Computed values

With r2SCAN + SOC, we obtain for p-type carriers in sulvanite-type Cu₃NbTe₄ (remark: The undoped crystal's own electrons and holes change the coefficient by 10 μV/K or more up to 10¹⁸ per cm³ at 900 K, and the second set's often at heavier doping and lower temperature too. Those values hang on the gap, and on giving electrons and holes the same relaxation time. r2SCAN usually makes a gap too narrow. HSE06 gives these bands a gap of 1.41 eV) a Seebeck coefficient at 900 K (doping 1e+18 per cm³) of 535 μV/K, a Seebeck coefficient at 900 K (doping 1e+19 per cm³) of 441 μV/K, a Seebeck coefficient at 900 K (doping 1e+20 per cm³) of 255 μV/K and a Seebeck coefficient at 900 K (doping 1e+21 per cm³) of 118 μV/K.
Calculations on MgZn₂GaN₃ (R3m, No. 160) with r2SCAN yield a volume of 11.1 Å³ per atom.